Simulation summary

r2SCAN+SOC predicts that electrons in the conduction band of calcium tin oxide in Imma, #74 has a S (600 K, doping 1e+18 cm⁻³) of -461 μV K⁻¹, a S (600 K, doping 1e+19 cm⁻³) of -267 μV K⁻¹ and a S (600 K, doping 1e+20 cm⁻³) of -102 μV K⁻¹.

HSE06+SOC predicts that electrons in the conduction band of IrSbSe4 in C2/m, #12 has a S (600 K, doping 1e+18 cm⁻³) of -725 μV K⁻¹, a S (600 K, doping 1e+19 cm⁻³) of -527 μV K⁻¹, a S (600 K, doping 1e+20 cm⁻³) of -332 μV K⁻¹ and a S (600 K, doping 1e+21 cm⁻³) of -148 μV K⁻¹.

r2SCAN+SOC gives electrons in the conduction band of tetradymite-type Sb2Te2Se (remark: The undoped crystal's own electrons and holes change the coefficient by 10 μV/K or more up to 10¹⁸ per cm³ at 300 K, up to 10¹⁹ at 600 K and up to 10¹⁹ at 900 K, and the second set's often at heavier doping and lower temperature too. Those values, of which some even have their sign reversed, hang on the gap, and on giving electrons and holes the same relaxation time. r2SCAN usually makes a gap too narrow. HSE06 gives these bands a gap of 0.03 eV) a S (600 K, doping 1e+19 cm⁻³) of -199 μV K⁻¹ and a S (600 K, doping 1e+20 cm⁻³) of -112 μV K⁻¹.

r2SCAN+SOC gives electrons in the conduction band of strontium pyrotantalate in Cmcm, #63 a S (600 K, doping 1e+18 cm⁻³) of -590 μV K⁻¹, a S (600 K, doping 1e+19 cm⁻³) of -392 μV K⁻¹, a S (600 K, doping 1e+20 cm⁻³) of -202 μV K⁻¹ and a S (600 K, doping 1e+21 cm⁻³) of -79 μV K⁻¹.

HSE06+SOC predicts that hole carriers in Ba2PN3 in P-1, #2 has a S (600 K, doping 1e+18 cm⁻³) of 736 μV K⁻¹, a S (600 K, doping 1e+19 cm⁻³) of 538 μV K⁻¹, a S (600 K, doping 1e+20 cm⁻³) of 342 μV K⁻¹ and a S (600 K, doping 1e+21 cm⁻³) of 157 μV K⁻¹.

r2SCAN+SOC gives electrons in the conduction band of yttrium indate in R-3c, #167 a S (600 K, doping 1e+18 cm⁻³) of -479 μV K⁻¹, a S (600 K, doping 1e+19 cm⁻³) of -284 μV K⁻¹ and a S (600 K, doping 1e+20 cm⁻³) of -114 μV K⁻¹.

HSE06+SOC predicts that holes in MgHgTe2 in I-42d has a S (600 K, doping 1e+18 cm⁻³) of 583 μV K⁻¹, a S (600 K, doping 1e+19 cm⁻³) of 386 μV K⁻¹, a S (600 K, doping 1e+20 cm⁻³) of 199 μV K⁻¹ and a S (600 K, doping 1e+21 cm⁻³) of 70 μV K⁻¹.

r2SCAN+SOC predicts that hole carriers in SnAg2Te3 in Cmc21, #36 (remark: The undoped crystal's own electrons and holes change the coefficient by 10 μV/K or more up to 10¹⁸ per cm³ at 300 K, up to 10¹⁹ at 600 K and up to 10²⁰ at 900 K, and the second set's often at heavier doping and lower temperature too. Those values, of which some even have their sign reversed, hang on the gap, and on giving electrons and holes the same relaxation time. r2SCAN usually makes a gap too narrow. HSE06 gives these bands a gap of 0.38 eV) has a S (600 K, doping 1e+18 cm⁻³) of -79 μV K⁻¹, a S (600 K, doping 1e+19 cm⁻³) of 114 μV K⁻¹, a S (600 K, doping 1e+20 cm⁻³) of 177 μV K⁻¹ and a S (600 K, doping 1e+21 cm⁻³) of 68 μV K⁻¹.

r2SCAN+SOC gives hole carriers in aluminium nitride in F-43m, #216 a S (600 K, doping 1e+18 cm⁻³) of 818 μV K⁻¹, a S (600 K, doping 1e+19 cm⁻³) of 620 μV K⁻¹, a S (600 K, doping 1e+20 cm⁻³) of 422 μV K⁻¹ and a S (600 K, doping 1e+21 cm⁻³) of 228 μV K⁻¹.

r2SCAN+SOC gives electrons in the conduction band of YAs3O9 in Cc, #9 a S (600 K, doping 1e+18 cm⁻³) of -525 μV K⁻¹, a S (600 K, doping 1e+19 cm⁻³) of -328 μV K⁻¹ and a S (600 K, doping 1e+20 cm⁻³) of -149 μV K⁻¹.

r2SCAN+SOC predicts that electrons in the conduction band of BiSr4SbO in I4mm, #107 has a S (600 K, doping 1e+18 cm⁻³) of -439 μV K⁻¹, a S (600 K, doping 1e+19 cm⁻³) of -248 μV K⁻¹ and a S (600 K, doping 1e+20 cm⁻³) of -104 μV K⁻¹.

r2SCAN+SOC gives electrons in GaNbO4 in I-4 a S (600 K, doping 1e+18 cm⁻³) of -739 μV K⁻¹, a S (600 K, doping 1e+19 cm⁻³) of -541 μV K⁻¹, a S (600 K, doping 1e+20 cm⁻³) of -346 μV K⁻¹ and a S (600 K, doping 1e+21 cm⁻³) of -169 μV K⁻¹.